r2SCAN gives Ga7As3Bi4 (R3m, no. 160) a volume of the conventional unit cell (hexagonal axes, 42 atoms) of 1173 Å³.

PBE predicts that SnGe (P2_1/m, no. 11) has a volume of the conventional unit cell of 360.5 Å³ and a number of formula units Z of 6.

r2SCAN predicts that MoSnIn2O8 (Cmmm, no. 65) has a volume of the conventional unit cell (Z = 2) of 295.4 Å³ and a volume per atom of 12.31 Å³.

PET-MAD-S 1.6 (machine-learned potential) predicts that Nb2W2CN3 (P3m1) has a volume of the conventional unit cell (Z = 1) of 85.02 Å³.

MACE-MPA-0 (machine-learned potential) predicts that Mg2CdZn4O7 (R3m) has a volume of the conventional unit cell (hexagonal axes) of 543.6 Å³ and a number of atoms in the cell of 42.

r²SCAN+rVV10 gives perovskite-type Rh3LuB a volume of the conventional unit cell of 70.35 Å³ and a number of atoms in the cell of 5.

r2SCAN gives InGaF4 (Pnma) a volume of the conventional unit cell (24 atoms) of 345.8 Å³ and a volume per atom of 14.41 Å³.

PBEsol predicts that Pb4S3Se (I4/mmm) has a volume of the conventional unit cell of 842.7 Å³ and a number of formula units Z of 4.

LDA predicts that Mo2WCrO12 (Imm2, no. 44) has a volume of the conventional unit cell of 422.0 Å³ and a number of formula units Z of 2.

r2SCAN gives ZrSc2O (P6_3/mmc, no. 194) a volume of the conventional unit cell of 139.9 Å³ and a number of formula units Z of 2.

PBEsol gives wolframite-type MnMoO4 (P2/c) (remark: not the ground state) a volume of the conventional unit cell of 130.8 Å³ and a number of formula units Z of 2.

r²SCAN+U predicts that bismite (bismuth sesquioxide) has a volume of the conventional unit cell (Z = 4) of 334.0 Å³.

PBEsol gives B5P3NSb (R3m, no. 160) a volume of the conventional unit cell (hexagonal axes, 30 atoms) of 350.0 Å³.

r2SCAN predicts that Mo3V (Fm-3m, no. 225) has a volume of the conventional unit cell of 239.8 Å³ and a number of atoms in the cell of 16.

r²SCAN+rVV10 predicts that Mg4BAsSe4 (Cmc21) has a volume of the conventional unit cell (160 atoms) of 3046 Å³.

r2SCAN gives BaSr3In6Ga2Ge15 (R3) a volume of the conventional unit cell (hexagonal axes) of 4180 Å³, a number of atoms in the cell of 162 and a volume per atom of 25.80 Å³.